First-principles data

YCrF6 (space group R-3) by PET-OMat-S (machine-learned potential) => volume of the unit cell (hexagonal axes, Z = 3) 420.8 Å³